Simulation summary

formula; space group; case; theory; remark; result
Ac2CuIrO8; P-1; -; r2SCAN; -; mean atomic volume 16 Å3/atom
AgCu8; I4/mmm; +2.4% biaxial strain in the (001) plane, other dimensions held; BEEF-vdW; doubtful: the k-mesh, or the interpolation on it, may be too coarse; DOS within ~0.2 eV of E_F 0.304 states/eV per atom
langasite-type lanthanum gallogermanate; -; -; r2SCAN; -; "B/G 2.90; longitudinal sound velocity 6.02 km s⁻¹; shear wave velocity 2.92 km s⁻¹; Debye velocity 3.28 km s⁻¹; Debye temperature (Θ_D) 417 K; minimal lattice thermal conductivity (k_min) 1.2 W/(m K)"
Mg3Mn2FePt6; Cmmm; -; PBEsol; "not the ground state; doubtful: it relaxed to a cell whose proportions differ from the given one's by over 8%"; formation energy from the elements -0.5 eV atom⁻¹
Ca5PbCl12; C2/m; -; r²SCAN+rVV10; -; "energy above the convex hull 41 meV/atom; atomisation energy per atom 4.21 eV atom⁻¹; crystallographic density D_x 2.75 g/cm^3; formation energy E_f calculated with spin–orbit coupling (SOC) -2.526 eV atom⁻¹"
S4I2O15; P1; electron transport; HSE06 + SOC; -; "thermopower S with 1e+18 carriers/cm³ at 300 K -690 uV/K; thermopower S with 1e+19 carriers/cm³ at 300 K -492 uV/K; thermopower S with 1e+20 carriers/cm³ at 300 K -292 uV/K; thermopower S with 1e+21 carriers/cm³ at 300 K -77 uV/K"
Y12SnSi4S28; P1; -; r²SCAN shifted to the HSE06 gap; -; "computed absorption onset relative to the band gap 0.18 eV; lowest photon energy with direct absorption coefficient α_dir ≥ 10 μm⁻¹ 3.74 eV; coefficient of direct absorption for 589 nm light 0.00 per μm; ideal solar cell efficiency for a 0.5 μm thick absorber with direct absorption only 7.2 %"
Cu2Al; Cmcm; -; r2SCAN; -; "average volume of copper atoms by Bader partitioning 14.7 Å³; average volume of aluminum atoms by Bader partitioning 7.5 Å³"